Computed values

With PET-OMat-S (machine-learned potential), we obtain for NaCl-type SnSe a unit cell volume (Z = 4) of 222.2 Å³ and a volume per atom of 27.77 Å³.